Calculated properties

We ran r2SCAN on BaPd₂Sn₂ (No. 129) and found that its solar absorptivity of a planar surface is 36 %, its localized surface plasmon resonance quality factor −ε1/ε2 at 532 nm is 0.92, its optical reflectivity at a wavelength of 532 nm is 60 % and its daylight transmittance at a film thickness of 10 nm is 46 %.
When KCu₂Se₂ (No. 139) is calculated with r2SCAN+rVV10, the solar absorptivity of a planar surface is 67 %, the localized surface plasmon resonance quality factor −ε1/ε2 at 633 nm is 0.00 and the optical reflectivity at a wavelength of 633 nm is 12 %.
When tetragonal BaNi₂As₂ (No. 139) is calculated with r2SCAN+rVV10, the solar absorptivity of a planar surface is 48 %, the localized surface plasmon resonance quality factor −ε1/ε2 at 633 nm is 0.00 and the optical reflectivity at a wavelength of 633 nm is 41 %.
We ran r2SCAN on CaPdIn₂ (No. 63) and found that its solar absorptivity of a planar surface is 39 %, its localized surface plasmon resonance quality factor −ε1/ε2 at 633 nm is 0.23, its optical reflectivity at a wavelength of 633 nm is 54 %, its daylight transmittance at a film thickness of 10 nm is 28 %, its difference in reflectivity between polarization directions at a wavelength of 633 nm is 10 points and its average interband ε2 from 800 to 2500 nm is 27.7.
When Sc₂TaAlC₂ (No. 194) is calculated with r2SCAN, the solar absorptivity of a planar surface is 44 %, the localized surface plasmon resonance quality factor −ε1/ε2 at 633 nm is 0.08, the optical reflectivity at a wavelength of 633 nm is 56 %, the difference in reflectivity between polarization directions at a wavelength of 633 nm is 10 points and the second-highest principal plasma energy divided by the highest is 1.
We ran r2SCAN on Zr₃NiO (No. 63) and found that its solar absorptivity of a planar surface is 44 %, its localized surface plasmon resonance quality factor −ε1/ε2 at 633 nm is 0.08, its optical reflectivity at a wavelength of 633 nm is 57 % and its daylight transmittance at a film thickness of 10 nm is 25 %.
We ran r2SCAN on BaY2Bi4Te2 (P4mm) and found that its solar absorptivity of a planar surface is 42 %, its localized surface plasmon resonance quality factor −ε1/ε2 at 633 nm is 0.00, its optical reflectivity at a wavelength of 633 nm is 51 % and its daylight transmittance at a film thickness of 10 nm is 52 %.
When CaZrS₂ (No. 166) is calculated with r2SCAN, the solar absorptivity of a planar surface is 43 %, the localized surface plasmon resonance quality factor −ε1/ε2 at 633 nm is 0.15, the optical reflectivity at a wavelength of 633 nm is 55 %, the daylight transmittance at a film thickness of 10 nm is 46 %, the difference in reflectivity between polarization directions at a wavelength of 633 nm is 8 points and the second-highest principal plasma energy divided by the highest is 1.
We ran r2SCAN+rVV10 on K₂Zn (No. 62) and found that its solar absorptivity of a planar surface is 31 %, its localized surface plasmon resonance quality factor −ε1/ε2 at 633 nm is 1.84, its optical reflectivity at a wavelength of 633 nm is 67 %, its daylight transmittance at a film thickness of 10 nm is 78 % and its difference in reflectivity between polarization directions at a wavelength of 633 nm is 26 points.
We ran r2SCAN on SrTl4 (I4/m) and found that its solar absorptivity of a planar surface is 27 %, its localized surface plasmon resonance quality factor −ε1/ε2 at 532 nm is 0.73, its optical reflectivity at a wavelength of 532 nm is 70 %, its daylight transmittance at a film thickness of 10 nm is 18 %, its difference in reflectivity between polarization directions at a wavelength of 532 nm is 4 points and its second-highest principal plasma energy divided by the highest is 0.97.
When ordered LiMg₀.₅Cd₀.₅ (No. 225) is calculated with r2SCAN, the solar absorptivity of a planar surface is 21 %, the localized surface plasmon resonance quality factor −ε1/ε2 at 250 nm is 1.66, the optical reflectivity at a wavelength of 250 nm is 65 %, the daylight transmittance at a film thickness of 10 nm is 26 %, the difference in reflectivity between polarization directions at a wavelength of 250 nm is 0 points and the second-highest principal plasma energy divided by the highest is 1.
We ran r2SCAN on HfRh₂Zn (No. 225) and found that its solar absorptivity of a planar surface is 44 %, its localized surface plasmon resonance quality factor −ε1/ε2 at 633 nm is 0.42, its optical reflectivity at a wavelength of 633 nm is 60 %, its daylight transmittance at a film thickness of 10 nm is 41 %, its difference in reflectivity between polarization directions at a wavelength of 633 nm is 0 points and its second-highest principal plasma energy divided by the highest is 1.
When PtZnGe (No. 216) is calculated with r2SCAN, the solar absorptivity of a planar surface is 25 %, the localized surface plasmon resonance quality factor −ε1/ε2 at 633 nm is 2.38, the optical reflectivity at a wavelength of 633 nm is 82 % and the daylight transmittance at a film thickness of 10 nm is 54 %.
We ran r2SCAN+rVV10 on TiVSnC (No. 164) and found that its solar absorptivity of a planar surface is 45 %, its localized surface plasmon resonance quality factor −ε1/ε2 at 633 nm is 0.00, its optical reflectivity at a wavelength of 633 nm is 47 % and its difference in reflectivity between polarization directions at a wavelength of 633 nm is 1 points.
We ran r2SCAN+rVV10 on BaTlSn4 (P6/mmm) and found that its solar absorptivity of a planar surface is 30 %, its localized surface plasmon resonance quality factor −ε1/ε2 at 633 nm is 0.39, its optical reflectivity at a wavelength of 633 nm is 66 %, its daylight transmittance at a film thickness of 10 nm is 19 %, its difference in reflectivity between polarization directions at a wavelength of 633 nm is 23 points and its second-highest principal plasma energy divided by the highest is 1.
We ran r2SCAN on YZn₅ (No. 191) and found that its solar absorptivity of a planar surface is 41 %, its localized surface plasmon resonance quality factor −ε1/ε2 at 555 nm is 0.00, its optical reflectivity at a wavelength of 555 nm is 55 %, its daylight transmittance at a film thickness of 10 nm is 19 %, its difference in reflectivity between polarization directions at a wavelength of 555 nm is 6 points and its second-highest principal plasma energy divided by the highest is 0.88.